DFT results

formula, space group, system, theory, remark, work function [eV], lab value
NaCdBi, Pnma, (013) surface, r2SCAN+rVV10, -, 3.91, -
CuGe2As3, "Imm2, No. 44", "(011)-oriented surface, terminated by Cu over As", r2SCAN meta-GGA, -, 4.58, -
Hf4PdCu, "Cmmm, No. 65", (100)-oriented surface, DFT (PBEsol), -, 3.93, -
ullmannite nickel antimonide sulfide, -, "(110)-oriented surface, terminated by S over Ni", r2SCAN meta-GGA, -, 5.06, -
Ti5Ru, "C2/m, No. 12", (20-1)-oriented surface, r2SCAN meta-GGA, -, 3.51, -
Nb2Pt3, "Immm, No. 71", "(011)-oriented surface, terminated by Pt over Pt and Nb", r2SCAN meta-GGA, -, 4.83, -
FeCo2Si6, "P-3m1, No. 164", (10-13)-oriented surface, r2SCAN meta-GGA, -, 5.05, -
Ti5S8, C2/m, "(20-1) surface, ending in 4 S over 4 Ti", r2SCAN meta-GGA, -, 5.63, -
TaTe2, P-6m2, "sheet, 4 layers", DFT-LDA, "doubtful: the cells may differ in a second way, such as a distortion that only some of them made, so their differences needn't come from the stated change", 5.29, -
Nb2Ni, I4/mcm, "(301) surface, no spin", r2SCAN meta-GGA, -, 3.87, -
Nd3Cu4Ge4, "Immm, No. 71", "(001)-oriented surface, terminated by a half layer of Nd over NdGe2", r2SCAN meta-GGA, -, 2.29, -
Mn5Si3-type Y5Si3, -, (0001)-oriented surface, r2SCAN meta-GGA, -, 2.35, Y5Si3 (P63/mcm): work function 3.5 eV